With DFT-r2SCAN, we obtain for the W(4f) photoemission peak of WRu$_3$ (P-6m2, no. 187) (reference: tungsten, in space group 229) a core-level binding energy referenced to the Fermi level of 30.70 eV, a ΔBE of -0.70 eV, a core-level shift excluding final-state screening of -0.56 eV and a final-state contribution to the core-level shift of -0.14 eV. Calculations on the Ta(4f) photoemission peak of TaW$_3$ (Immm, no. 71) (reference: tantalum, in space group 229) with DFT-r2SCAN yield a core-level binding energy referenced to the Fermi level of 22.06 eV, a ΔBE of 0.46 eV, a core-level shift excluding final-state screening of 0.18 eV and a final-state contribution to the core-level shift of 0.29 eV. Calculations on the N(1s) photoemission peak of TaMoN (P4/nmm, no. 129) with DFT-HSE06 yield a core-level binding energy referenced to the Fermi level of 397.63 eV. Calculations on the Rh(3d) photoemission peak of Rh$_4$Zn$_2$GaGe (P4/mmm, no. 123) (reference: rhodium, in space group 225) with DFT-r2SCAN yield a core-level binding energy referenced to the Fermi level of 307.13 eV, a ΔBE of -0.07 eV, a core-level shift excluding final-state screening of -0.43 eV and a final-state contribution to the core-level shift of 0.36 eV.